Formula & Space group & System & Functional & Remark & Result \\
\hline
MgZr2Ge & P4/mmm & - & DFT (PBEsol) & - & minimum optical phonon frequency ω_min at the Γ point (imaginary modes negative) 137.6 cm-1 \\
K2PtRh2Se6 & C2/m & - & r²SCAN+rVV10 & - & theoretical smallest direct gap including spin–orbit coupling (SOC) 1.23 eV \\
Ni6CuGe (nickel copper germanide) & P-6m2, hexagonal & - & DFT-LDA & - & theoretical energy gap 0.00 eV \\
Mg-La-Pt-Zn compound MgLa2Pt3Zn4 & P-4m2, tetragonal & neutral antisite La on the Zn sublattice (LaZn) (site 2 of 3), supercell size: 30 atoms, reference: pure elements & r²SCAN+SOC & doubtful: it includes the strain energy of another functional's geometry & defect formation enthalpy ΔHf 0.61 eV \\
AcZnSnH (actinium zinc tin hydride) & P3m1, trigonal & - & r2SCAN meta-GGA & - & theoretical energy gap 0.55 eV \\
Ba-Pd compound Ba7Pd5 & C2/m, monoclinic & - & r2SCAN meta-GGA & - & density of states at the Fermi energy 0.50 per eV per atom \\
RbCu2S3 (rubidium copper sulfide) & Cmcm, orthorhombic & - & r²SCANh & the crystal is unstable & −ΔE_rxn for O2 uptake 5.87 eV per molecule \\
BiMg2SbO6 & R3, rhombohedral & - & r2SCAN meta-GGA & - & mean atoms-in-molecules (AIM) basin volume for Bi 17.4 Å3; mean atoms-in-molecules (AIM) basin volume for Mg 4.8 Å3; mean atoms-in-molecules (AIM) basin volume for Sb 9.4 Å3; mean atoms-in-molecules (AIM) basin volume for O 14.1 Å3 \\
KMgBi & P4/nmm & - & r²SCAN+rVV10 & - & ρ_calc 4.57 g/cm³; energy above the convex hull of competing phases -153 meV per atom; E_coh 2.38 eV atom⁻¹ \\
Mo2CoNi & Pmm2 & - & DFT (PBEsol) & - & θD from the mean sound velocity 450.2 K \\
Zr3TiTa16N24 (zirconium titanium tantalum nitride) & C2/m, monoclinic & - & r2SCAN meta-GGA & - & E_form -1.36 eV atom⁻¹ \\
ErAsTe & Pnma & - & HSE06 hybrid DFT & 4f levels left out & theoretical direct band gap 0.59 eV; theoretical Eg (with SOC) 0.50 eV; theoretical smallest direct gap including spin–orbit coupling (SOC) 0.54 eV \\
MgGa2S4 (magnesium gallium sulfide) & R-3m, rhombohedral & - & r²SCAN+rVV10 & - & E_exfol 15.9 meV Å⁻²; per-atom exfoliation energy 27 meV per atom; monolayer E_vac − E_VBM 5.77 eV; electron affinity EEA of the free-standing monolayer 3.92 eV; layer thickness d (between outermost atomic centres) 9.06 angstrom \\
NaCuScTe3 & P21/m & - & r²SCAN+rVV10 & - & electronic density of states N(EF) with SO coupling 0.34 per eV per atom \\
AgBi2PuO8 (silver bismuth plutonium oxide) & C2/m, monoclinic & - & r2SCAN meta-GGA & - & ħω_p 0.60 eV; root-mean-square Fermi velocity 1.79 ×10⁵ m/s; ρ0λ product 260 ×10⁻¹⁶ Ω m²; lowest Drude plasma frequency 0.40 eV; maximum plasma frequency 0.72 eV; ρλ along the most favorable axis 188 ×10⁻¹⁶ Ω m² \\
SrHfSi3O9 & P-6c2, hexagonal & O vacancy (VO), Wyck. 6k, x/a = 0.42, y/b = 0.29, z/c = 0.25 & r²SCAN with HSE06 band edges & further charges may be stable & zero-phonon line (ZPL) for electron capture at q = +2 3.50 eV; reorganization energy for electron capture by the q = +2 defect 2.25 eV; mean energy of the phonons coupled to electron capture by a center of charge +2 43 meV; S (Huang–Rhys, lower bound) for e⁻ capture at q = +2 52.4; classical barrier for electron capture by multiphonon emission at a center of charge +2 0.17 eV; free-to-bound emission peak (radiative electron capture, initial q = +2) 1.25 eV \\
HfSnBi & P4/nmm & - & r²SCAN+rVV10 & - & imaginary dielectric function ε2 (interband only) at 3 eV 21; imaginary dielectric function ε2 (interband only) at 5 eV 11 \\
ordered V3Al0.5Ga0.5 & P-4m2, tetragonal & - & DFT (PBEsol) & - & unit cell dimension a 4.771 angstrom; lattice parameter c 9.349 angstrom; ρ_calc 6.280 g/cm³; ⟨dNN⟩ 2.398 angstrom; minimum first-shell coordination distance d_min of V 2.292 angstrom; maximum distance from V to its first-shell neighbors 2.936 angstrom \\
Sr5Si3F & I4/mcm, tetragonal & - & HSE06 hybrid DFT & - & theoretical energy gap 0.00 eV \\
CaZn4S5 (calcium zinc sulfide) & P3m1, trigonal & - & r2SCAN meta-GGA & - & magnetic moment 0.00 Bohr magnetons per atom \\
CeI3Br & Cmcm, orthorhombic & - & r²SCAN+rVV10 & - & energy above hull (E_hull) 141 meV per atom; E_coh 3.37 eV atom⁻¹; ρ_calc 4.61 g/cm³; formation energy with SOC -1.331 eV atom⁻¹ \\
Y3Sc2InN6 (yttrium scandium indium nitride) & P3m1, trigonal & - & DFT (PBEsol) & doubtful & ⟨ε∞⟩ 11.16; average κL at 300 K 8.226 W m⁻¹ K⁻¹; phonon thermal conductivity perpendicular to the c-axis at 300 K 9.295 W m⁻¹ K⁻¹; lattice contribution to the c-axis thermal conductivity at 300 K 6.089 W m⁻¹ K⁻¹; Tr(κL)/3 at 300 K with zero isotopic mass variance 8.229 W m⁻¹ K⁻¹; mean long-wavelength refractive index 3.340 \\
Ta-Au compound Ta7Au6 & R-3m, rhombohedral & - & N12 & - & volume 17.5 Å³/atom \\
Y-Ag-Mg compound Y2Ag2Mg3 & C2/m, monoclinic & - & r²SCAN+D3(BJ)-ATM+SOC & - & volume 22.9 Å³/atom \\